Calculated properties

According to r2SCAN meta-GGA, Zr3Nb2AlSn3 (P63/mcm, no. 193) has a volume of 20.2 Å³/atom.

At the DFT (PBEsol) level, ordered Mg0.5Zn0.5O (R3m, no. 160) (+0.75% biaxial strain in the (0001) plane) shows a volume of 11.9 Å³/atom.

According to r2SCAN meta-GGA, Cs2Ni3S2 (R-3m, no. 166) has a volume of 28.6 Å³/atom.

According to HSE06 hybrid DFT, GeSi2 (Cmc21) has a volume of 20.9 Å³/atom.